DFT results

SrMn2As2 (#164) by revTPSS (remark: in its own antiferromagnetic order) → total magnetic moment 0.00 μB/formula unit
ZnGaF3 (#167) by r2SCAN meta-GGA → total magnetic moment 0.00 μB/formula unit
CuSc7Zr8N16 (#8) by r2SCAN meta-GGA → total magnetic moment 0.00 μB/formula unit
FeCo3Pd3 (Cm) by HSE06 hybrid DFT (remark: another spin order may be lower) → total magnetic moment 10.31 μB/formula unit
MnSi2 (#225) by DFT (PBE) (remark: another spin order may be lower) → total magnetic moment 1.74 μB/formula unit
Co5GaBC (Imm2) by DFT (PBEsol) (remark: another spin order may be lower) → total magnetic moment 2.15 μB/formula unit
MnPd5Zn4 (#123) by r2SCAN meta-GGA → total magnetic moment 0.00 μB/formula unit
Cr2Ru3Al (#164) by r2SCAN meta-GGA → total magnetic moment 0.00 μB/formula unit
YSF (#62) by r2SCAN meta-GGA → total magnetic moment 0.00 μB/formula unit
La2PtZn (#11) by revTPSS → total magnetic moment 0.00 μB/formula unit
Mn7GaN (P4mm) by r2SCAN meta-GGA (remark: the magnetic order is undecided) → total magnetic moment 3.36 μB/formula unit
Fe5Pt4Pd (#123) by HSE03 (remark: another spin order may be lower) → total magnetic moment 18.29 μB/formula unit
Be2TeSe (#115) by r²SCAN+rVV10 → total magnetic moment 0.00 μB/formula unit
2H-MoTe2 (#194) by optB86b-vdW → total magnetic moment 0.00 μB/formula unit
KMg4InAs4 (#119) by r2SCAN meta-GGA → total magnetic moment 0.00 μB/formula unit
CsMn4AsTe3 (#38) by r²SCAN+rVV10 → total magnetic moment 0.00 μB/formula unit
Pb3La2Sn3S12 (#26) by r²SCAN+rVV10 → total magnetic moment 0.00 μB/formula unit
double perovskite Ba2MgMoO6 by r2SCAN meta-GGA → total magnetic moment 0.00 μB/formula unit
cubic Laves phase GdPt2 by PBE+D3 (remark: in its own antiferromagnetic order) → total magnetic moment 0.00 μB/formula unit
NaCoMn2S4 (#31) by r2SCAN meta-GGA → total magnetic moment 6.0 μB/formula unit
MnIr3Al2 (P-3m1) by HISS (remark: other calculations of this phase find no net moment) → total magnetic moment 4.54 μB/formula unit
Nb3Mn (P4/nmm) by DFT (PBEsol) (remark: not the ground state) → total magnetic moment 0.63 μB/formula unit
EuMg2H6 (#123) by r2SCAN meta-GGA → total magnetic moment 7.00 μB/formula unit
Nb3TeBr3Cl4 (#156) by r²SCAN+rVV10 → total magnetic moment 0.00 μB/formula unit